First-principles data

formula, symmetry, method, result
Cs₄LaAc₃S₈, R3̄m, r2SCAN+rVV10, number of electrons in occupied 5f states per Ac atom 0.5; band center ε_5f − E_VBM of occupied Ac states -1.81 eV; number of electrons in occupied 3p states per S atom 4.9; band center ε_3p − E_VBM of occupied S states -0.79 eV
Zr₂CuAuGa₂, P3m1, r2SCAN, number of electrons in occupied 4d states per Zr atom 3.1; DOS-weighted average of E − EF over occupied Zr 4d states -2.28 eV; number of electrons in occupied 3d states per Cu atom 9.6; DOS-weighted average of E − EF over occupied Cu 3d states -3.41 eV; number of electrons in occupied 5d states per Au atom 9.4; DOS-weighted average of E − EF over occupied Au 5d states -5.64 eV
Zr₅Ge₂, C2/c, r2SCAN, number of electrons in occupied 4d states per Zr atom 3.1; DOS-weighted average of E − EF over occupied Zr 4d states -1.56 eV; number of electrons in occupied 4s states per Ge atom 1.3; DOS-weighted average of E − EF over occupied Ge 4s states -8.96 eV; number of electrons in occupied 4p states per Ge atom 3.1; DOS-weighted average of E − EF over occupied Ge 4p states -2.87 eV
TlBa₂NpO₆, C2/m, r2SCAN, number of electrons in occupied 6s states per Tl atom 1.8; band center ε_6s − E_VBM of occupied Tl states -3.52 eV; number of electrons in occupied 6p states per Tl atom 0.7; band center ε_6p − E_VBM of occupied Tl states -3.04 eV; number of electrons in occupied 5p states per Ba atom 5.9; band center ε_5p − E_VBM of occupied Ba states -11.50 eV
C₁₈H₁₅Cl₂N₃O₂, P1̄, r2SCAN+rVV10, number of electrons in occupied 2p states per C atom 2.7; band center ε_2p − E_VBM of occupied C states -5.17 eV; number of electrons in occupied 1s states per H atom 0.6; band center ε_1s − E_VBM of occupied H states -5.81 eV; number of electrons in occupied 2p states per O atom 4.6; band center ε_2p − E_VBM of occupied O states -3.93 eV
Y₈RuAl₃, P6₃mc, r2SCAN, number of electrons in occupied 4d states per Y atom 2.0; DOS-weighted average of E − EF over occupied Y 4d states -1.41 eV; number of electrons in occupied 4d states per Ru atom 7.4; DOS-weighted average of E − EF over occupied Ru 4d states -1.89 eV; number of electrons in occupied 3p states per Al atom 2.5; DOS-weighted average of E − EF over occupied Al 3p states -1.54 eV
BiSb₃, Pmm2, r2SCAN+rVV10, number of electrons in occupied 6s states per Bi atom 1.9; DOS-weighted average of E − EF over occupied Bi 6s states -11.23 eV; number of electrons in occupied 6p states per Bi atom 3.0; DOS-weighted average of E − EF over occupied Bi 6p states -3.40 eV; number of electrons in occupied 5s states per Sb atom 1.8; DOS-weighted average of E − EF over occupied Sb 5s states -9.31 eV
SrNpIrO6, P-31c, r2SCAN+U, number of electrons in occupied 2p states per O atom 4.7; band center ε_2p − E_VBM of occupied O states -3.70 eV
Sr2AuGa5, Cmcm, r2SCAN, number of electrons in occupied 5d states per Au atom 9.7; DOS-weighted average of E − EF over occupied Au 5d states -4.89 eV; number of electrons in occupied 4s states per Ga atom 1.2; DOS-weighted average of E − EF over occupied Ga 4s states -6.28 eV; number of electrons in occupied 4p states per Ga atom 2.3; DOS-weighted average of E − EF over occupied Ga 4p states -3.08 eV
Ti₂CoIr₂CuIn₂, P4̄m2, r2SCAN, number of electrons in occupied 3d states per Ti atom 2.8; DOS-weighted average of E − EF over occupied Ti 3d states -2.32 eV; number of electrons in occupied 3d states per Co atom 7.8; DOS-weighted average of E − EF over occupied Co 3d states -2.33 eV; number of electrons in occupied 5d states per Ir atom 8.1; DOS-weighted average of E − EF over occupied Ir 5d states -3.02 eV
YSc₂SiC, P4/mmm, r2SCAN, number of electrons in occupied 4d states per Y atom 2.2; number of electrons in occupied 3d states per Sc atom 1.8; DOS-weighted average of E − EF over occupied Sc 3d states -2.40 eV; number of electrons in occupied 3p states per Si atom 3.3; DOS-weighted average of E − EF over occupied Si 3p states -2.57 eV; number of electrons in occupied 2p states per C atom 3.5
TlFeBr₄, Pnna, r2SCAN+U+rVV10, number of electrons in occupied 6s states per Tl atom 2.0; band center ε_6s − E_VBM of occupied Tl states -3.05 eV; number of electrons in occupied 6p states per Tl atom 0.8; number of electrons in occupied 3d states per Fe atom 5.9; band center ε_3d − E_VBM of occupied Fe states -5.53 eV; number of electrons in occupied 4p states per Br atom 5.4
Rb₃NpPu₃S₈, R3̄m, r2SCAN+rVV10, number of electrons in occupied 5f states per Pu atom 5.3; band center ε_5f − E_VBM of occupied Pu states -0.70 eV; number of electrons in occupied 3p states per S atom 4.7; band center ε_3p − E_VBM of occupied S states -2.83 eV
Li2AgIn8, P4/mmm, r2SCAN, number of electrons in occupied 4d states per Ag atom 9.7; DOS-weighted average of E − EF over occupied Ag 4d states -5.71 eV; number of electrons in occupied 5s states per In atom 1.2; DOS-weighted average of E − EF over occupied In 5s states -5.19 eV; number of electrons in occupied 5p states per In atom 2.0; DOS-weighted average of E − EF over occupied In 5p states -3.28 eV
Ca₂Ag₃Zn₄, Fmmm, r2SCAN, number of electrons in occupied 4d states per Ag atom 9.9; DOS-weighted average of E − EF over occupied Ag 4d states -5.25 eV; number of electrons in occupied 3d states per Zn atom 10; DOS-weighted average of E − EF over occupied Zn 3d states -7.49 eV
TaSb₃S₈, R3̄m, r2SCAN+rVV10, number of electrons in occupied 5d states per Ta atom 3.6; number of electrons in occupied 5s states per Sb atom 1.7; DOS-weighted average of E − EF over occupied Sb 5s states -9.15 eV; number of electrons in occupied 5p states per Sb atom 2.3; number of electrons in occupied 3p states per S atom 4.5; DOS-weighted average of E − EF over occupied S 3p states -3.25 eV